Calculated properties

Within SevenNet-l3i5 (machine-learned potential), V3Cr (space group Fm-3m) is found to have a unit cell volume (16 atoms) of 206.2 Å³.
Within r²SCAN, GdCdTl (space group P63mc) is found to have a volume of the conventional unit cell (Z = 2) of 155.1 Å³.